Q: What does r2SCAN+rVV10 give for C26H30N4O9 (C2, no. 5)?
A: The computed band-gap energy is 2.67 eV.

Task: estimate the GGA-PBEsol result for Ru2Co3Ag (P4/mmm, no. 123) (remark: doubtful).
Answer: computed band-gap energy 0.00 eV

Q: What does HSE give for Na6Ge2Se7 (C2/c, no. 15)?
A: The computed band-gap energy is 2.68 eV.

Task: estimate the r2SCAN+rVV10 result for C19H20INO3 (P1, no. 1).
Answer: computed band-gap energy 1.47 eV